First-principles data

Calculations on Mg2HfPd2 (space group Cmmm, No. 65) with DFT-r2SCAN yield a reflectance (450 nm) of 42 %, a reflectance (550 nm) of 47 %, a reflectance (633 nm) of 61 % and a reflectance (650 nm) of 63 %.

Calculations on interstitial Li in beta-Si3N4 (space group P63/m) (in the growth that favours it most) with r2SCAN with HSE06 band edges (remark: further charges may be stable) yield a formation energy with Fermi level at valence band top (charge +1) of -1.79 eV.

Calculations on Ba3Sr3S2Se4 (space group C2, No. 5) with DFT-PBEsol yield a bulk modulus of 44 GPa.

Calculations on lanthanum hafnate (space group C2/m, No. 12) with DFT-PBEsol yield an electron effective mass of 0.52 electron masses.

With DFT-HSE06, we obtain for the (001) surface of Ba2SrO3 (space group Immm) (ending in half a plane of SrO over O, from the bulk band edges) a surface ionization energy of 4.10 eV.

With DFT-r2SCAN, we obtain for Zr3Pd2CuZn3 (space group P-62m, No. 189) a width of hyperbolic range of 0.00 eV and a mean interband ε2 from 800 to 2500 nm of 37.

Calculations on Ga3Al3P2Sb4 (space group P3m1, No. 156) with DFT-PBEsol yield a lowest optical phonon at the zone centre (negative if imaginary) of 30.08 cm⁻¹.

Calculations on C5H15Cl2NPW (space group P-1, No. 2) with DFT-HSE06 yield a computed band gap of 3.16 eV.